## LaScO2 (R-3m, No. 166), at 12 gigapascals
r²SCAN results
softest optical mode frequency at q = 0 (negative if unstable): 135.7 cm⁻¹

## In2GaAlP3As (Cm, No. 8), in the unit cell of In2GaAlP3Sb
MACE-MPA-0 (machine-learned potential) results
softest optical mode frequency at q = 0 (negative if unstable): 71.14 cm⁻¹

## TaWS3Se (P3m1)
r2SCAN+D3(BJ) results
softest optical mode frequency at q = 0 (negative if unstable): 21.95 cm⁻¹

## Eu2O2Se (P-3m1), -3% uniaxial strain along [11-20], other dimensions held
SevenNet-l3i5 (machine-learned potential) results
softest optical mode frequency at q = 0 (negative if unstable): 90.08 cm⁻¹

## Mg3VO4 (P2/c, No. 13), (100)-plane biaxial strain: -2.4%
PET-OMat-S (machine-learned potential) results
softest optical mode frequency at q = 0 (negative if unstable): 241.5 cm⁻¹

## Zr2As (I4/mmm), at 4 GPa
SOGGA11 results
softest optical mode frequency at q = 0 (negative if unstable): 92.65 cm⁻¹

## Ti2Ir3CuSi4 (P-4m2, No. 115)
HSE06 results
softest optical mode frequency at q = 0 (negative if unstable): 57.75 cm⁻¹

## KLiBe2Sb2 (P-3m1, No. 164)
GGA-PBEsol results
softest optical mode frequency at q = 0 (negative if unstable): 46.50 cm⁻¹
average lattice thermal conductivity at 300 K: 3.252 W/m·K
in-plane (⊥ c) lattice thermal conductivity at 300 K: 4.227 W/m·K
lattice thermal conductivity parallel to c (300 K): 1.302 W/m·K
isotropic average of the lattice thermal conductivity tensor at 300 K in the absence of isotopic disorder: 3.273 W/m·K

## NaYSeTe (R3m, No. 160)
PET-MAD-S 1.6 (machine-learned potential) results
softest optical mode frequency at q = 0 (negative if unstable): 104.8 cm⁻¹
average lattice thermal conductivity at 300 K: 2.558 W/m·K
in-plane (⊥ c) lattice thermal conductivity at 300 K: 3.244 W/m·K
lattice thermal conductivity parallel to c (300 K): 1.186 W/m·K
isotropic average of the lattice thermal conductivity tensor at 300 K in the absence of isotopic disorder: 2.593 W/m·K

## PdNiCu3 (C2/c, No. 15)
GGA-PBEsol results
softest optical mode frequency at q = 0 (negative if unstable): 74.41 cm⁻¹

## MnP-type PtGe, (100)-plane biaxial strain: +0.75%
GGA-PBEsol results
softest optical mode frequency at q = 0 (negative if unstable): 46.22 cm⁻¹

## HfMoGe (Pnma), +1.5% uniaxial strain along [010], other dimensions held
GGA-PBEsol results
softest optical mode frequency at q = 0 (negative if unstable): 82.65 cm⁻¹